Simulation summary

Formula	Space group	Functional	Result
C1 N1 Ti4	P2₁/c, No. 14	r2SCAN+rVV10	unit cell volume 151.4 Å³; number of formula units Z 2
α-Sr₂VO₄	-	r2SCAN+U	volume of the unit cell 186.9 Å³; number of atoms in the cell 14
NiCu4	I4/m	LDA	unit-cell volume (10 atoms) 108.4 Å³; volume per atom 10.84 Å³
Ca3 Sb4 Zn4	Immm, No. 71	PET-OMAD-S (machine-learned potential)	cell volume 522.4 Å³; number of atoms in the cell 22
Cu2 Ti1	P6/mmm, No. 191	MACE-MPA-0 (machine-learned potential)	volume of the conventional unit cell 40.73 Å³; number of formula units Z 1; volume per atom 13.58 Å³
tetragonal thallium indium diselenide	I4/mcm, No. 140	HSEsol	cell volume 437.3 Å³; number of atoms in the cell 16
U3B2C	P3m1	r²SCAN	unit cell volume (6 atoms) 82.44 Å³
Fe4 N3	Pm-3m, No. 221	r²SCAN	cell volume V 66.85 Å³; number of atoms in the cell 7